Simulation summary

When Mg2TeS (R3m, rhombohedral) (600 K) is calculated with r²SCAN+rVV10, the phonon frequency below which 50% of the heat is carried for a grain size of 100 nm is 63 cm-1 and the phonon frequency below which 90% of the heat is carried for a grain size of 100 nm is 148 cm-1.